DFT results

## CSe2 [Pnma]
vdW-DF-cx results
conventional cell volume: 370.5 Å³
number of formula units Z: 4
volume per atom: 30.88 Å³

## Cs2GeCl5I [I4mm]
mBEEF results
unit cell volume (Z = 2): 627.5 Å³
volume per atom: 34.86 Å³

## rock-salt SnAs [Fm-3m]
PBEsol results
unit-cell volume (Z = 4): 186.7 Å³

## wurtzite-stannite Cu2MgSiSe4
HSEsol results
unit cell volume: 345.4 Å³
number of atoms in the cell: 16
volume per atom: 21.59 Å³

## MgBeSi2As4 [I-4]
LDA results
volume of the conventional unit cell: 329.0 Å³
number of formula units Z: 2
volume per atom: 20.56 Å³

## SrFe2P2 [I4/mmm]
r²SCAN results
volume of the conventional unit cell (10 atoms): 177.2 Å³

## K2NaCuF6 [Fm-3m]
PBE results
volume of the unit cell: 590.8 Å³
number of formula units Z: 4

## Hg3Cd6S8 [C2]
r2SCAN+rVV10 results
cell volume (34 atoms): 857.8 Å³
volume per atom: 25.23 Å³

## CaI2 [P63mc]
PBEsol+D3 results
conventional cell volume: 227.9 Å³
number of atoms in the cell: 6

## Zn2STe [P3m1]
PBE0-1/3 results
unit cell volume: 193.3 Å³
number of formula units Z: 2
volume per atom: 24.16 Å³

## MgRu2Ge [Fm-3m]
r²SCAN results
unit-cell volume (16 atoms): 221.1 Å³

## GaAlSeS2 [Imm2]
HSE06+D3 results
volume of the unit cell: 467.4 Å³
number of formula units Z: 4

## half-Heusler LuNiBi [F-43m]
PBEsol results
unit cell volume (12 atoms): 251.3 Å³

## LiLa2S3 [Pnma]
r²SCAN results
unit cell volume (Z = 4): 531.1 Å³

## Na2InAlTe4 [I-4]
r²SCAN results
unit cell volume: 577.1 Å³
number of formula units Z: 2

## BaPd2Cu3 [P6/mmm]
r²SCAN results
cell volume: 106.0 Å³
number of atoms in the cell: 6
volume per atom: 17.66 Å³